| Formula | Space group | Method | Remark | Result |
|---|---|---|---|---|
| BiCd₂SbO₆ | R3 | DFT-r2SCAN | - | magnetic moment per formula unit 0.00 μB |
| CsMgI₃ | P6₃/mmc | DFT-r2SCAN | - | magnetic moment 0.00 μB per formula unit |
| LiZr₂N₃ | R3̄m | DFT-r2SCAN | - | magnetic moment per formula unit 0.00 μB |
| Eu₂CN₂Cl₂ | C2/m | DFT-r2SCAN | - | M_tot per f.u. 14.0 Bohr magnetons |
| PbSe | Cmcm | HSE06+D3 | - | net magnetic moment 0.00 μB per formula unit |
| VS | R3̄m | DFT-PBE | - | total spin moment per formula unit 0.00 μB |
| Pd₂MnO₄ | I4₁/amd | PBE+U | - | total magnetic moment per formula unit 3.16 μB |
| Ba₇ZrTa₈O₁₆N₈ | Pm | DFT-r2SCAN | - | magnetic moment 0.00 μB per formula unit |
| Ni16TlAl10P2 | P4/mmm | DFT-r2SCAN | - | total spin moment 0.00 μB/formula unit |
| Na₂SnTe₂ | Pnma | r2SCAN+rVV10 | - | total spin moment 0.00 μB/formula unit |
| CuNiO2 | C2/m | DFT-PBEsol | - | total magnetic moment 0.00 μB/formula unit |
| Am2Se2S | Cmcm | r2SCAN+rVV10 | - | magnetic moment 12.0 μB/formula unit |
| Ba₂Y(BO₃)₂Cl | P2₁/m | DFT-r2SCAN | - | magnetic moment per formula unit 0.00 μB |
| Fe2CoNi3 | P2/m | DFT-HSE06 | another spin order may be lower | magnetic moment 10.38 μB/formula unit |
| Tl₃Ti₃I₁₄ | P1̄ | r2SCAN+rVV10 | the magnetic order is undecided | net moment per formula unit 1.0 μB |
| C₁₆H₂₄F₄CuN₂ | C2 | r2SCAN+D3(BJ) | another spin order may be lower | total magnetic moment 1.00 μB/formula unit |
| GeTe₂ | P6₃mc | r2SCAN+rVV10 | - | magnetic moment per formula unit 0.00 μB |
| K₅Ru₄Zn₂As₆ | I4/mmm | r2SCAN+rVV10 | - | magnetic moment 0.00 μB per formula unit |
| Sc5N4 | I4/m | DFT-r2SCAN | - | total magnetic moment 0.00 μB per formula unit |
| cubic perovskite SrSiO₃ | - | DFT-r2SCAN | - | net magnetic moment 0.00 μB per formula unit |
| Ba₃Ir₂O₉ | R3̄m | DFT-r2SCAN | - | magnetic moment 0.00 μB/formula unit |
| MnFePt₃Ni₃ | C2/m | DFT-HSE06 | another spin order may be lower | total spin moment 11.63 μB per formula unit |
| Ti₂O₃F | Pmn2₁ | r2SCAN+U | - | magnetic moment 1.00 μB/formula unit |
| LaBeCl₅ | P1̄ | r2SCAN+rVV10 | - | net moment 0.00 μB/formula unit |